Simulation summary

formula & space group & theory & remark & result \\
\hline
hexagonal MgPdGa & P$\bar{6}$m2, hexagonal & r2SCAN & - & conventional cell volume (3 atoms) 49.12 Å³; volume per atom 16.37 Å³ \\
chalcopyrite CuBSe$_{2}$ & I$\bar{4}$2d, tetragonal & r2SCAN+rVV10 & - & conventional cell volume 267.7 Å³; number of formula units Z 4 \\
trigonal GeSiO$_{4}$ & P3$_{1}$21, trigonal & r2SCAN+rVV10 & - & conventional cell volume 228.2 Å³; number of formula units Z 3 \\
Nb2TiGe2 & P4/mbm & PBEsol & - & conventional cell volume 160.7 Å³; number of formula units Z 2 \\
PtCd2 & Fm-3m & r2SCAN & - & conventional cell volume 259.6 Å³; number of atoms in the cell 12 \\
orthorhombic PdNi$_{2}$B & Cmcm, orthorhombic & HSE06 & doubtful: it relaxed to a cell whose proportions differ from the given one's by over 8% & conventional cell volume 164.7 Å³; number of atoms in the cell 16 \\
tetragonal FeGaAl & I4mm, tetragonal & r2SCAN & - & conventional cell volume 77.58 Å³; number of atoms in the cell 6 \\
trigonal RbPm(SeO$_{4}$)$_{2}$ & P$\bar{3}$, trigonal & r2SCAN & - & conventional cell volume 222.7 Å³; number of atoms in the cell 12 \\
trigonal SnGe$_{2}$ & P$\bar{3}$m1, trigonal & SevenNet-l3i5 (machine-learned potential) & - & conventional cell volume 164.2 Å³; number of formula units Z 2 \\
tetragonal Zn$_{4}$SeS$_{3}$ & I$\bar{4}$2m, tetragonal & r2SCAN & - & conventional cell volume 325.1 Å³; number of formula units Z 2; volume per atom 20.32 Å³ \\
Nd2Ir2O7 & Fd-3m & PBEsol & - & conventional cell volume 1104 Å³; number of atoms in the cell 88 \\
PrPd2Bi2 & P4/nmm & r2SCAN & - & conventional cell volume 246.8 Å³; number of atoms in the cell 10 \\
9R-zinc monosulfide & - & r2SCAN+D4 & - & conventional cell volume (hexagonal axes, Z = 9) 348.5 Å³ \\
monoclinic SnSiSe$_{4}$ & C2, monoclinic & PBEsol & - & conventional cell volume 733.2 Å³; number of formula units Z 4 \\
tetragonal SrPbRu$_{2}$O$_{6}$ & P4/mmm, tetragonal & LDA & doubtful & conventional cell volume (10 atoms) 117.6 Å³ \\
rhombohedral RbPbCl$_{3}$ (rubidium lead trichloride) & R3c, rhombohedral & r2SCAN+rVV10 & - & conventional cell volume (hexagonal axes) 1003 Å³; number of formula units Z 6 \\
hexagonal NbAu$_{2}$ & P6/mmm, hexagonal & HSE06 & - & conventional cell volume 51.19 Å³; number of atoms in the cell 3 \\
cubic NaIr$_{2}$ & Fd$\bar{3}$m, cubic & vdW-DF3-opt1 & - & conventional cell volume (Z = 8) 404.2 Å³ \\
6H-aluminium arsenide & - & r2SCAN & - & conventional cell volume 274.6 Å³; number of atoms in the cell 12; volume per atom 22.88 Å³ \\
tetragonal PbTi$_{2}$ZrO$_{6}$ & P4/mmm, tetragonal & MACE-MPA-0 (machine-learned potential) & - & conventional cell volume 120.2 Å³; number of formula units Z 1 \\
tetragonal ZrTi$_{2}$TaN$_{4}$ & P4mm, tetragonal & revPBE & - & conventional cell volume (8 atoms) 86.15 Å³ \\
monoclinic KSb$_{2}$ & C2/m, monoclinic & r2SCAN+rVV10 & - & conventional cell volume 420.6 Å³; number of atoms in the cell 12 \\
monoclinic V$_{3}$Cr$_{3}$W$_{2}$ & C2, monoclinic & SevenNet-l3i5 (machine-learned potential) & - & conventional cell volume 213.1 Å³; number of formula units Z 2; volume per atom 13.32 Å³ \\
Rb3KHg2Pb2 & Pm & WC & - & conventional cell volume 311.9 Å³; number of atoms in the cell 8; volume per atom 38.99 Å³ \\